DFT results

1. orthorhombic lanthanum copper silicide (La4CuSi3) (space group Pmm2, #25): r2SCAN (remark: metallic, and in good metals electrons carry most of the heat) bulk over shear modulus 1.88, longitudinal sound speed 4.26 km/s, transverse sound speed 2.37 km/s, mean sound speed 2.64 km/s, Debye temperature 266 K, minimum lattice thermal conductivity 0.57 W/(m K)
2. monoclinic barium zinc arsenide (Ba2Zn2As3) (space group C2/m, #12), at 300 K: r2SCAN+rVV10 frequency below which heat is carried in 100 nm grains (50%) 45 cm-1, frequency below which heat is carried in 100 nm grains (90%) 102 cm-1